- monoclinic nickel tungstate: r2SCAN+U elastic constant (C44) 87.4 GPa, elastic constant (C55) 96.3 GPa, elastic constant (C66) 55.9 GPa, elastic constant (C15) 12.1 GPa, elastic constant (C25) -3.3 GPa, elastic constant (C35) 34.6 GPa